First-principles data

| Formula | Space group | Functional | Result |
|---|---|---|---|
| CaLaMg2Ag4 | R-3m | DFT (r2SCAN) | cell volume V (hexagonal axes, 24 atoms) 545.5 Å³; volume per atom 22.73 Å³ |
| Y6Ge2Te3Se | C2 | hybrid DFT (HSE06) | cell volume (24 atoms) 649.9 Å³ |